First-principles data

Calculations on a carbon-for-oxygen substitution in Th2O(PO4)2 [Cmce] (16g (0.17, 0.18, 0.42), in the defect's most favourable growth limit) with r2SCAN with HSE06 band edges (remark: further charges may be stable) yield an energy of formation for net charge -2 with the electron chemical potential at the VBM of 12.81 eV.
Calculations on a lithium-for-cadmium substitution in CdIn4As4Se [R3m] (in the growth regime where the defect forms most readily) with r2SCAN+rVV10 with HSE06 band edges yield an energy of formation for net charge 0 with the electron chemical potential at the VBM of 0.81 eV and an energy of formation for net charge -1 with the electron chemical potential at the VBM of 0.86 eV.
Calculations on a nickel-for-magnesium substitution in MgHg2Se3 [Imm2] (in the growth regime where the defect forms most readily) with r2SCAN+rVV10 with HSE06 band edges yield an energy of formation for net charge +3 with the electron chemical potential at the VBM of 1.29 eV, an energy of formation for net charge +2 with the electron chemical potential at the VBM of 0.74 eV, an energy of formation for net charge +1 with the electron chemical potential at the VBM of 0.35 eV, an energy of formation for net charge 0 with the electron chemical potential at the VBM of 0.50 eV and an energy of formation for net charge -1 with the electron chemical potential at the VBM of 1.80 eV.
Calculations on hydrogen at an interstitial site in BiO2 [C2/c] (reservoirs: phases into which the host would decompose) with r2SCAN with HSE06 band edges (remark: further charges may be stable) yield an energy of formation for net charge +1 with the electron chemical potential at the VBM of -1.36 eV and an energy of formation for net charge -1 with the electron chemical potential at the VBM of 3.10 eV.
Calculations on the gallium vacancy in ordered GaSb0.75As0.25 [I-42m] (in the growth regime where the defect forms most readily) with r2SCAN+rVV10 with HSE06 band edges (remark: further charges may be stable) yield an energy of formation for net charge +1 with the electron chemical potential at the VBM of 2.24 eV, an energy of formation for net charge -1 with the electron chemical potential at the VBM of 2.29 eV, an energy of formation for net charge -2 with the electron chemical potential at the VBM of 2.68 eV and an energy of formation for net charge -3 with the electron chemical potential at the VBM of 3.36 eV.
With r2SCAN with HSE06 band edges, we obtain for a molybdenum-on-tellurium antisite defect in Zn2MoO4(TeO3) [P2_1] (in the growth regime where the defect forms most readily) an energy of formation for net charge +2 with the electron chemical potential at the VBM of -2.98 eV, an energy of formation for net charge 0 with the electron chemical potential at the VBM of 3.05 eV, an energy of formation for net charge -1 with the electron chemical potential at the VBM of 7.26 eV, an energy of formation for net charge -2 with the electron chemical potential at the VBM of 12.23 eV and an energy of formation for net charge -3 with the electron chemical potential at the VBM of 17.08 eV.
Calculations on Ga on Zn's site in AgZn2GaSe4 [I-42m] (in the growth that favours it most) with r2SCAN with HSE06 band edges yield an energy of formation for net charge +1 with the electron chemical potential at the VBM of -0.72 eV, an energy of formation for net charge 0 with the electron chemical potential at the VBM of 1.09 eV and an energy of formation for net charge -1 with the electron chemical potential at the VBM of 3.37 eV.
With r2SCAN+rVV10 with HSE06 band edges, we obtain for the lanthanum vacancy in La3ZnGaSe7 [P6_3] (in the growth regime where the defect forms most readily) an energy of formation for net charge +1 with the electron chemical potential at the VBM of 2.64 eV, an energy of formation for net charge 0 with the electron chemical potential at the VBM of 3.64 eV, an energy of formation for net charge -1 with the electron chemical potential at the VBM of 3.89 eV, an energy of formation for net charge -2 with the electron chemical potential at the VBM of 4.35 eV and an energy of formation for net charge -3 with the electron chemical potential at the VBM of 5.25 eV.